Simulation summary

Q: What does r2SCAN meta-GGA give for CsSrRhF6 [#74]?
A: The calculated band gap is 1.50 eV.